| Compound | Space group | Functional | Net magnetic moment [μB/formula unit] |
|---|---|---|---|
| AlCo5Mn4 | No. 123 | r²SCAN | 0.00 |